Calculated properties

* GeO3Zr (Pm-3m): TM volume of the conventional unit cell 69.44 Å³, number of formula units Z 1, volume per atom 13.89 Å³
* H6K3Pt (I4/mmm): r2SCAN volume of the conventional unit cell 624.8 Å³, number of atoms in the cell 40